Calculated properties

compound  space group  case  theory  bandgap to the lowest conduction state at the zone-edge wave vector (0.5, 0.5, 0) [eV]
CdSi0.25Ge0.75P2  No. 122  random solid solution  HSE06  2.09